{"compound": "MgZnSnF6", "space_group": "P312", "method": "r2SCAN meta-GGA", "NLO coefficient d_powder [pm/V]": 0.06, "d_max for E(2ω) ∥ E(ω) [pm/V]": 0.09, "nonlinear optical Miller delta δ_M [pm/V]": 0.014}
{"compound": "Te2SeO7", "space_group": "Pmn2_1, orthorhombic", "method": "r2SCAN meta-GGA", "NLO coefficient d_powder [pm/V]": 2.29, "d_max for E(2ω) ∥ E(ω) [pm/V]": 3.80, "nonlinear optical Miller delta δ_M [pm/V]": 0.084}
{"compound": "RbPbIO6", "space_group": "P6_322, hexagonal", "method": "r2SCAN meta-GGA", "NLO coefficient d_powder [pm/V]": 0.00, "d_max for E(2ω) ∥ E(ω) [pm/V]": 0.00}
{"compound": "TiP2S6", "space_group": "R3, rhombohedral", "method": "r2SCAN meta-GGA", "NLO coefficient d_powder [pm/V]": 25.5, "d_max for E(2ω) ∥ E(ω) [pm/V]": 37.0, "nonlinear optical Miller delta δ_M [pm/V]": 0.094}
{"compound": "BaGeTeO6", "space_group": "P312, trigonal", "method": "r2SCAN meta-GGA", "NLO coefficient d_powder [pm/V]": 0.82, "d_max for E(2ω) ∥ E(ω) [pm/V]": 1.19, "nonlinear optical Miller delta δ_M [pm/V]": 0.072}
{"compound": "KLaSiSe4", "space_group": "P2_1, monoclinic", "method": "r2SCAN meta-GGA", "NLO coefficient d_powder [pm/V]": 3.03, "d_max for E(2ω) ∥ E(ω) [pm/V]": 5.48, "nonlinear optical Miller delta δ_M [pm/V]": 0.045}
{"compound": "zinc tantalate", "space_group": "Imm2, orthorhombic", "method": "r2SCAN meta-GGA", "NLO coefficient d_powder [pm/V]": 5.62, "d_max for E(2ω) ∥ E(ω) [pm/V]": 13.5, "nonlinear optical Miller delta δ_M [pm/V]": 0.081}
{"compound": "Bi14WO24", "space_group": "P1", "method": "r2SCAN meta-GGA", "NLO coefficient d_powder [pm/V]": 1.28, "d_max for E(2ω) ∥ E(ω) [pm/V]": 2.47, "nonlinear optical Miller delta δ_M [pm/V]": 0.018}